First-principles data

At the r²SCAN level, orthorhombic CoGa2 in Fddd shows a Co 3d electron count per atom (filled states) of 8.0, a centre of gravity of the occupied Co 3d states with respect to the Fermi energy of -1.73 eV, a Ga 4s electron count per atom (filled states) of 1.1, a centre of gravity of the occupied Ga 4s states with respect to the Fermi energy of -6.56 eV, a Ga 4p electron count per atom (filled states) of 2.1 and a centre of gravity of the occupied Ga 4p states with respect to the Fermi energy of -4.22 eV. At the PBEsol level, InCdF3 in Pm-3m shows an electron effective mass m* of 0.56 m_0. At the r²SCAN+rVV10 level, triclinic C12H9Cl3N2Sn in P-1 shows an EFG V_zz (Sn) of -21.8 ×10²¹ V/m² and a η of the EFG at Sn of 0.03. According to r²SCAN, chlorosodalite (Na4Al3Si3O12Cl) (calculated at 600 K) has a Λ_median of heat-carrying phonons of 41 nm, a thermal-conductivity-weighted median phonon group velocity of 3.2 km s⁻¹ and a median lifetime of heat-carrying phonons of 8.0 ps.